When rhombohedral LaAg2LiCl6 (R3) is calculated with r2SCAN+rVV10, the nearest neighbours (Li–Cl) is 2.54 Å, the nearest neighbours (Ag–Cl) is 2.64 Å and the nearest neighbours (La–Cl) is 2.77 Å.